Computed values

Compound  Symmetry  Functional  Result
CoIr2Ga3  P4/mmm  DFT-r2SCAN  interband ε2 at 3 eV 13; interband ε2 at 5 eV 8.2
cubic Ag₃Sn  Fm-3m  DFT-r2SCAN  interband ε2 at 0.5 eV 27; interband ε2 at 0.75 eV 31; interband ε2 at 1 eV 14; interband ε2 at 1.25 eV 15; interband ε2 at 1.5 eV 20; interband ε2 at 2 eV 28
tetragonal Zr₂NbRu₅Si₂  P4/mbm  DFT-r2SCAN  interband ε2 at 3 eV 25; interband ε2 at 5 eV 14
Cu2AgAu3  P4/mmm  DFT-r2SCAN  interband ε2 at 0.5 eV 26; interband ε2 at 0.75 eV 14; interband ε2 at 1 eV 8.7; interband ε2 at 1.25 eV 3.9; interband ε2 at 1.5 eV 2.1; interband ε2 at 2 eV 4.8
tetragonal LaRh₂Zn₉  I4₁/amd  DFT-r2SCAN  interband ε2 at 3 eV 12; interband ε2 at 5 eV 5.8
tetragonal NbMo₄Ir₅  P4/mmm  DFT-r2SCAN  interband ε2 at 0.5 eV 31; interband ε2 at 0.75 eV 27; interband ε2 at 1 eV 33; interband ε2 at 1.25 eV 36; interband ε2 at 1.5 eV 35; interband ε2 at 2 eV 34
cubic Rh₅Cu₅B₂  F-43m  DFT-r2SCAN  interband ε2 at 3 eV 17; interband ε2 at 5 eV 5.8
orthorhombic Zr₂AuGa₃  Fmmm  DFT-r2SCAN  interband ε2 at 3 eV 19; interband ε2 at 5 eV 11